DFT results

TiSiO4 (space group P2/c) was studied in r2SCAN, where its θD from the mean sound velocity equals 910.1 K.